Computed values

| Crystal | Symmetry | Method | Result |
|---|---|---|---|
| Mg<sub>2</sub>Pt<sub>2</sub>Sn | P3m1 | r²SCAN | unit cell volume 93.65 Å³; number of formula units Z 1 |
| Y<sub>3</sub>AlN<sub>4</sub> | I4/mmm | r²SCAN | unit cell volume 213.6 Å³; number of formula units Z 2 |
| Mg2STe | I-42d | BLYP | unit cell volume (16 atoms) 465.8 Å³; volume per atom 29.11 Å³ |
| H<sub>2</sub>IClO<sub>5</sub> | Cm | r²SCAN+D4 | volume of the unit cell (Z = 2) 266.9 Å³ |
| Ba<sub>2</sub>ScO<sub>3</sub>Cl | P4/nmm | MACE-MPA-0 (machine-learned potential) | cell volume (Z = 2) 274.3 Å³ |
| Ni<sub>7</sub>Ga | Fm-3m | r²SCAN | unit cell volume 345.9 Å³; number of formula units Z 4; volume per atom 10.81 Å³ |
| PdTl2In | Cmce | r²SCAN | cell volume V 781.1 Å³; number of formula units Z 8; volume per atom 24.41 Å³ |
| PdTeCl2 | P-1 | rev-vdW-DF2 | cell volume (Z = 2) 191.7 Å³; volume per atom 23.96 Å³ |
| AuGaTe2 | I-42d | PET-OMAD-S+D3(BJ) (machine-learned potential) | conventional cell volume 458.3 Å³; number of atoms in the cell 16; volume per atom 28.64 Å³ |
| LaSb2O4Cl | P4/mmm | r²SCAN | unit cell volume 133.2 Å³; number of formula units Z 1 |
| Rh<sub>3</sub>Bi<sub>2</sub>S<sub>2</sub> | I2<sub>1</sub>3 | r²SCAN | unit cell volume 563.9 Å³; number of formula units Z 4 |
| MgScAlO<sub>4</sub> | Imma | PET-MAD-S 1.6 (machine-learned potential) | volume of the unit cell 299.1 Å³; number of formula units Z 4; volume per atom 10.68 Å³ |
| SrPb<sub>2</sub>F<sub>6</sub> | Immm | r²SCAN | unit-cell volume 304.7 Å³; number of formula units Z 2 |
| PbSiP<sub>2</sub> | I-42d | rSCAN | volume of the conventional unit cell 362.3 Å³; number of atoms in the cell 16 |
| Ga2AlP2As | P3m1 | PET-MAD-S 1.6 (machine-learned potential) | unit cell volume (6 atoms) 126.8 Å³ |
| K2Lu3Zn5Ge5 | P3m1 | r²SCAN | unit cell volume (15 atoms) 333.4 Å³; volume per atom 22.23 Å³ |